Computed values

Compound  Space group  Method  Remark  Result
ZrVGe  I4/mmm  r2SCAN  -  conventional cell volume 202.6 Å³; number of atoms in the cell 12
SrCaZr2O6  P4/mmm  LDA  -  conventional cell volume 136.0 Å³; number of atoms in the cell 10
SrAg4Zn  P-6m2  optB88-vdW  -  conventional cell volume 131.0 Å³; number of atoms in the cell 6
Ca2GeP2  Cmc2_1  MACE-MPA-0 (machine-learned potential)  -  conventional cell volume (Z = 4) 455.4 Å³
CdLi5  P-62m  r2SCAN  -  conventional cell volume 111.8 Å³; number of atoms in the cell 6; volume per atom 18.64 Å³
GaSbO4  F-43m  PBEsol  doubtful: two programs disagree under PBEsol  conventional cell volume (Z = 4) 598.9 Å³
Mg2MnPN4  Fmm2  MACE-MPA-0 (machine-learned potential)  -  conventional cell volume (Z = 4) 365.1 Å³
MoIr  R-3m  r2SCAN+rVV10  -  conventional cell volume (hexagonal axes) 88.14 Å³; number of formula units Z 3
Sr3FeO4F  I4/mcm  r2SCAN+U  -  conventional cell volume (36 atoms) 526.0 Å³
Y4Hf3  I4/mmm  LDA  -  conventional cell volume 350.7 Å³; number of formula units Z 2
Sc2CO  P6_3/mmc  r2SCAN  -  conventional cell volume (8 atoms) 97.20 Å³; volume per atom 12.15 Å³
SnSe  P6_3mc  r2SCAN+rVV10  -  conventional cell volume (Z = 4) 230.6 Å³
Li2YSi2  I4/mmm  PBE  -  conventional cell volume 179.5 Å³; number of formula units Z 2
Sn2CSi5  P-42m  LDA  -  conventional cell volume 158.7 Å³; number of atoms in the cell 8; volume per atom 19.84 Å³
Hg5S2Se2Te  R3m  AM05  -  conventional cell volume (hexagonal axes) 868.4 Å³; number of atoms in the cell 30
CsRbTc2F12  R-3m  PET-MAD-S 1.6 (machine-learned potential)  -  conventional cell volume (hexagonal axes, 48 atoms) 821.2 Å³
GdTiSbO6  P312  r2SCAN+U  -  conventional cell volume (Z = 1) 115.2 Å³; volume per atom 12.80 Å³
Cu2InAlSe2S2  P1  HSE06  -  conventional cell volume 173.2 Å³; number of atoms in the cell 8
2H-WTe2  P63/mmc  rev-vdW-DF2  -  conventional cell volume 152.8 Å³; number of atoms in the cell 6
K2RbBiI6  Fm-3m  PBEsol  -  conventional cell volume (Z = 4) 2099 Å³; volume per atom 52.48 Å³
Sn5SbAs6  Cm  r2SCAN  -  conventional cell volume (24 atoms) 626.4 Å³
ReBe3  P6_3/mmc  PBE  -  conventional cell volume 77.76 Å³; number of formula units Z 2
NaHg4As3  P4/mmm  PBEsol  doubtful: it relaxed to a cell whose proportions differ from the given one's by over 8%  conventional cell volume (8 atoms) 170.0 Å³; volume per atom 21.25 Å³
gamma-TiCu  P4/nmm  PBEsol  -  conventional cell volume 55.28 Å³; number of atoms in the cell 4; volume per atom 13.82 Å³
HgZnTe2  R3m  MACE-MPA-0 (machine-learned potential)  -  conventional cell volume (hexagonal axes) 399.7 Å³; number of formula units Z 3; volume per atom 33.31 Å³
Pb3Sn2SSe4  R3m  GAM  doubtful: the cells may differ in a second way, such as a distortion that only some of them made, so their differences needn't come from the stated change  conventional cell volume (hexagonal axes) 974.6 Å³; number of formula units Z 3; volume per atom 32.49 Å³
BaRhCoSnSi  Imm2  SevenNet-0 (machine-learned potential)  -  conventional cell volume (Z = 2) 220.7 Å³
Na7EuBe8GeO4(AsO4)7  C2  r2SCAN  -  conventional cell volume (112 atoms) 1373 Å³
Ag2CoBr4  I-42m  r2SCAN  -  conventional cell volume (14 atoms) 429.2 Å³
Sn3Se2S2  C2/m  r2SCAN+rVV10  -  conventional cell volume 390.2 Å³; number of formula units Z 2
ScAgV2O7  C2  HSE06  -  conventional cell volume 304.6 Å³; number of formula units Z 2
C6H18B3Cl6N3Pb3  R3c  SevenNet-0+D3(BJ) (machine-learned potential)  -  conventional cell volume (hexagonal axes) 3163 Å³; number of atoms in the cell 234